Simulation summary

According to r²SCAN+rVV10, Bi2Se3 (C2/m) has a volume of the unit cell (Z = 4) of 575.6 Å³.

According to rev-vdW-DF2, Mn2P2S3Se3 (R3) has a cell volume V (hexagonal axes) of 640.9 Å³ and a number of formula units Z of 3.

At the DFT-r2SCAN level, InNi2SSe2 (Cc) shows a volume of the conventional unit cell of 509.8 Å³ and a number of formula units Z of 4.

At the SevenNet-l3i5+D3(BJ) (machine-learned potential) level, palmierite-type Ba3Nb2O8 shows a volume of the conventional unit cell (hexagonal axes) of 690.3 Å³ and a number of formula units Z of 3.

At the DFT (LDA) level, Ag3Sn (Pmmn) shows a unit-cell volume of 140.1 Å³ and a number of atoms in the cell of 8.

At the DFT-PBEsol level, LaN2Ti (P4/mmm) shows a volume of the unit cell of 56.36 Å³ and a number of formula units Z of 1.

According to r²SCAN+SOC, Mo4Nb2W3 (P-3m1) has a volume of the unit cell of 145.6 Å³ and a number of atoms in the cell of 9.

According to PET-OMat-S (machine-learned potential), cubic perovskite barium bismuth oxide has a volume of the conventional unit cell (5 atoms) of 86.81 Å³.

According to DFT-r2SCAN, AgS2Ti (P-3m1) has a unit cell volume of 70.03 Å³, a number of formula units Z of 1 and a volume per atom of 17.51 Å³.

At the MACE-MPA-0+D3(BJ) (machine-learned potential) level, BeCdSSe (P3m1) shows a unit cell volume (Z = 1) of 83.92 Å³.

According to r²SCAN+U, Cl8Na2SnU (P2/m) has a volume of the conventional unit cell of 352.9 Å³ and a number of atoms in the cell of 12.

At the DFT-r2SCAN level, Al2CaTe4 (I422) shows a volume of the conventional unit cell (Z = 2) of 449.6 Å³.

At the DFT-PBE level, BGa2P4Sc (Pm) shows a cell volume V (8 atoms) of 156.6 Å³ and a volume per atom of 19.57 Å³.

According to SevenNet-l3i5+D3(BJ) (machine-learned potential), F6Li2Te (P-31m) has a unit-cell volume of 105.4 Å³ and a number of atoms in the cell of 9.

According to DFT-PBE, antiperovskite Sc3InN (Pm-3m) has a unit cell volume of 89.54 Å³ and a number of atoms in the cell of 5.

At the DFT-r2SCAN level, GaLuNa2S4 (I-4) shows a volume of the conventional unit cell of 412.9 Å³ and a number of formula units Z of 2.